Tl$_3$Re$_2$OBr$_{10}$ (space group I4/mmm) by r2SCAN+rVV10 → unit-cell volume (Z = 2) 953.3 Å³, volume per atom 29.79 Å³
Sr2PdSn3 (space group Cm) by BEEF-vdW → unit cell volume 347.0 Å³, number of formula units Z 2
Sr$_2$BiNbO$_6$ (space group P4/mmm) by MACE-MPA-0 (machine-learned potential) → cell volume (Z = 1) 159.0 Å³, volume per atom 15.90 Å³
ErHAt$_2$ (space group P6$_3$/mmc) by rVV10 → volume of the conventional unit cell 228.2 Å³, number of atoms in the cell 8
Cd4Hg3S6Se (space group R3m) by PBEsol → cell volume V (hexagonal axes, 42 atoms) 1074 Å³
rock-salt CaTe (space group Fm$\bar{3}$m) by r2SCAN+D4 → volume of the unit cell (8 atoms) 256.6 Å³
YCu$_4$Ga$_2$ (space group I4/mmm) by r2SCAN → unit-cell volume 205.1 Å³, number of formula units Z 2
TiPd$_2$Be (space group Fm$\bar{3}$m) by r2SCAN → cell volume V 218.2 Å³, number of atoms in the cell 16, volume per atom 13.64 Å³
Cd$_4$S$_2$TeSe (space group I$\bar{4}$) by vdW-DF3-opt2 → cell volume (16 atoms) 457.1 Å³
CaIrRuSn$_2$ (space group I$\bar{4}$m2) by LDA → volume of the conventional unit cell 210.5 Å³, number of atoms in the cell 10
Zr$_2$PtZn (space group Amm2) by r2SCAN → unit-cell volume 151.7 Å³, number of atoms in the cell 8
Al$_5$P$_2$As$_3$ (space group I$\bar{4}$m2) by GFN1-xTB (tight binding) → volume of the conventional unit cell (20 atoms) 430.6 Å³
Ag$_4$Bi$_2$O$_5$ (space group Pnna) by r2SCAN → conventional cell volume (Z = 4) 727.8 Å³
Fe$_3$Si$_4$ (space group C2/m) by r2SCAN+rVV10 → volume of the conventional unit cell 182.1 Å³, number of atoms in the cell 14
IrAl$_5$ (space group I4/mcm) by r2SCAN → conventional cell volume 398.2 Å³, number of formula units Z 4, volume per atom 16.59 Å³
ZrHfGe2 (space group Pmmm) by PBE → unit cell volume (4 atoms) 76.69 Å³